DFT (PBEsol) run on NbSi6C7 [R3m] finished: volume of the unit cell (hexagonal axes, Z = 3) = 455.7 Å³
PBE+U run on Cu4OS [P-43m] finished: volume of the unit cell = 101.4 Å³, number of atoms in the cell = 6
DFT (r2SCAN) run on Co2IrB [Pnma] finished: volume of the unit cell (Z = 4) = 165.1 Å³, volume per atom = 10.32 Å³
vdW-DF-cx run on Ga₅N₃O₃ [Pmm2, no. 25] finished: volume of the unit cell = 138.0 Å³, number of formula units Z = 1
DFT (LDA) run on SnPbSi2Se6 [P312] finished: volume of the unit cell (10 atoms) = 255.5 Å³
HSE06+D3 run on gold finished: volume of the unit cell = 66.72 Å³, number of atoms in the cell = 4
PET-OMat-S (machine-learned potential) run on V₆MoMn [P4/mmm, no. 123] finished: volume of the unit cell (8 atoms) = 106.2 Å³, volume per atom = 13.28 Å³
PET-OMat-S (machine-learned potential) run on Mo5W3 [Im-3m] finished: volume of the unit cell (16 atoms) = 254.9 Å³
DFT (r2SCAN) run on ScVPt₆ [P4/mmm, no. 123] finished: volume of the unit cell = 122.2 Å³, number of atoms in the cell = 8
DFT (r2SCAN) run on LiTlNd2Mo4O16 [C2/c] finished: volume of the unit cell = 1356 Å³, number of formula units Z = 4
PET-OMat-S (machine-learned potential) run on Ga₃AlN₃As [P3m1, no. 156] finished: volume of the unit cell = 112.3 Å³, number of formula units Z = 1
DFT (PBEsol) run on Cr₂InGaO₈ [Imm2, no. 44] finished: volume of the unit cell = 247.2 Å³, number of formula units Z = 2
DFT (r2SCAN) run on Ce₃Si₂ [P4/mbm, no. 127] finished: volume of the unit cell (10 atoms) = 258.2 Å³
DFT (LDA) run on ferroelectric LiNbO3 [R3c] finished: volume of the unit cell (hexagonal axes, 30 atoms) = 305.0 Å³, volume per atom = 10.17 Å³
PBE+D3 run on monoclinic InSe [C2/m] (remark: doubtful: it relaxed to a cell whose proportions differ from the given one's by over 8%) finished: volume of the unit cell = 223.8 Å³, number of atoms in the cell = 8
DFT (LDA) run on CaS2C2O6F6 [R-3] (remark: doubtful: it relaxed to a cell whose proportions differ from the given one's by over 8%) finished: volume of the unit cell (hexagonal axes) = 651.5 Å³, number of formula units Z = 3